Crystal & Space group & Method & Result \\
\hline
AgBrCl4CsLa & Ima2 & r2SCAN+rVV10 & energy above the convex hull of competing phases 52 meV per atom \\
CsLuO2 & P63/mmc & r2SCAN+rVV10 & energy above the convex hull of competing phases -18 meV per atom \\
LaN5Y4 & R-3m & r2SCAN & energy above the convex hull of competing phases 29 meV per atom \\
bismuth oxyfluoride & Cccm & HSE06 & energy above the convex hull of competing phases 149 meV per atom \\
Os2Y & Fd-3m & PBE & energy above the convex hull of competing phases 41 meV per atom \\
LaAu2In2 & P4/nmm & r2SCAN & energy above the convex hull of competing phases 20 meV per atom; N(E_F) 0.55 per eV per atom \\
Tl2VO2F3 & Cm & r2SCAN & energy above the convex hull of competing phases 25 meV per atom \\
Li2ZrF6 & Fddd & r2SCAN & energy above the convex hull of competing phases 49 meV per atom \\
GaIn2MnO6 & P-6m2 & r2SCAN & energy above the convex hull of competing phases 24 meV per atom; N(E_F) 0.03 per eV per atom \\
InNSe2Th & P21/m & r2SCAN & energy above the convex hull of competing phases 8 meV per atom \\
cesium tetraiodocadmate & Cmc21 & r2SCAN+rVV10 & energy above the convex hull of competing phases 67 meV per atom \\
GaI3Mg2Te2 & P3m1 & r2SCAN+rVV10 & energy above the convex hull of competing phases 12 meV per atom \\